Computed values

Task: estimate the r²SCAN result for CoAuAl2 [No. 123].
Answer: Co 3d partial density of states at the Fermi level per eV per Co atom 0.20, Au 5d partial density of states at the Fermi level per eV per Au atom 0.056 and Al 3p partial density of states at the Fermi level per eV per Al atom 0.13

Q: What does r²SCAN give for LaYPtAg [No. 216]?
A: The La 5d partial density of states at the Fermi level per eV per La atom is 0.80, the La 4f partial density of states at the Fermi level per eV per La atom is 0.10, the Y 4d partial density of states at the Fermi level per eV per Y atom is 0.76, the Pt 5d partial density of states at the Fermi level per eV per Pt atom is 0.23 and the Ag 4d partial density of states at the Fermi level per eV per Ag atom is 0.067.